DFT results

Boltzmann equation in the hybrid HSE06, with Ge's mass set to 260 run on pyrochlore Y2Ge2O7 in Fd-3m, temperature: 300, grain: 20, mass of: Ge, mass: 260.0 finished: orientationally averaged κph at room temperature from the BTE with HSE06 force constants and an artificial mass for one element = 6.97 W/(m K), maximum directional κ_lat at room temperature from the phonon BTE with HSE06 force constants and an artificial mass for one element = 6.97 W/(m K), smallest principal value of the HSE06 BTE lattice thermal conductivity tensor at room temperature with the mass of one element artificially altered = 6.97 W/(m K), HSE06 BTE anisotropy factor of κ_lat (max/min over directions) at room temperature with the mass of one atomic species changed = 1.00, average κL without isotope scattering at room temperature (HSE06 BTE, one element's mass modified) = 7.10 W/(m K), average phonon linewidth-to-frequency ratio at room temperature from the HSE06 Boltzmann transport equation with the mass of one element altered = 2.18 %